Calculated properties

Crystal  Symmetry  Case  Method  Remark  Result
orthorhombic Gd2TiO5  -  neutral vacancy on the O sublattice (V_O), 4c position, (x, y, z) = (0.27, 0.25, 0.38), oxygen-rich environment  r²SCAN  -  defect formation energy 5.92 eV
Ag5(PO4)Se  P4/nmm  O-on-Se antisite defect (O_Se)  HSE  -  acceptor level (0/−1) above E_v 1.27 eV; acceptor level (0/−1) below E_c 0.08 eV
AgNi(CO3)2(11-1) surface  C2/c  outermost layer 2 O, subsurface C, from the bulk band edges  r²SCAN+U  -  surface ionization energy 6.74 eV
Hf4MoPd  P4/mmm  -  r²SCAN  -  absolute value of the nuclear quadrupole coupling constant of palladium 110 MHz; highest ν_NQR(Pd) 33.1 MHz
Sc2Mn2Ge2C  I4/mmm  -  r²SCAN  metallic, and in good metals electrons carry most of the heat  Pugh's ductility index (B/G) 1.45; P-wave velocity V_P 5.88 km/s; v_t 3.53 km/s; mean acoustic wave velocity 3.90 km/s; Debye temperature θ_D 464 K; minimum lattice thermal conductivity κ_min 1.1 W m-1 K-1
SrGa2As2O7  R32  -  r²SCAN  -  bulk modulus K 68 GPa
La2Mg2Sn3  C2/m  -  r²SCAN  -  N(E_F) with SOC 0.47 per eV per atom
Sr2MgPd4Ge3  P-4m2  -  r²SCAN  -  CIELAB lightness 82; a* coordinate in CIELAB color space -2; b* value 14; chroma in the CIE L*a*b* colour space 15
C2H7NS  Cc  P = 4.5 GPa  rVV10  doubtful: two programs disagree under rVV10  electron effective mass m* 0.96 m0
hexagonal Dy2O3  -  Dy self-interstitial (Dy_i), optimal growth conditions for forming the defect  r²SCAN with HSE06 band edges  -  formation energy in the +3 charge state with the Fermi level at the valence band maximum -7.16 eV; formation energy in the +2 charge state with the Fermi level at the valence band maximum -3.00 eV; formation energy in the +1 charge state with the Fermi level at the valence band maximum 1.48 eV; formation energy in the 0 charge state with the Fermi level at the valence band maximum 6.47 eV; formation energy in the -1 charge state with the Fermi level at the valence band maximum 11.95 eV
Ce2OS2  Pnma  -  r²SCAN  -  magnetic polarization J 0.21 T
LiBrO4·3H2O  P6_3mc  -  r²SCAN and r²SCAN+rVV10  signs depend on the cell's orientation  r33 (ionic) -1.66 pm/V; r13 (ionic) 0.84 pm/V; r51 (ionic) 0.49 pm/V
La2PdZnO6  R-3  -  GGA-PBEsol  -  length of lattice vector a 5.661 Å; lattice parameter c 13.15 Å; theoretical density 7.447 g/cm³; mean nearest-neighbour (NN) spacing 2.076 Å
RbCmTe4  P4/nbm  -  r²SCAN+rVV10  -  average atomic basin volume of rubidium from Bader analysis 29.8 Å3; average QTAIM atomic volume of Cm 21.5 Å3; average atomic basin volume of tellurium from Bader analysis 40.7 Å3
Sr2ZnSbP  P2_1/m  C substitutional on Sb (C_Sb)  HSE  -  acceptor level (0/−1) above E_v 0.01 eV; acceptor level (0/−1) below E_c 0.98 eV
hexagonal WO3  P6_3/mcm  conduction electrons  r²SCAN + spin-orbit coupling  -  maximum S²σ/τ at 300 K for abs(S) ≥ 100 μV/K 4.4 ×10¹⁰ W/(m K² s)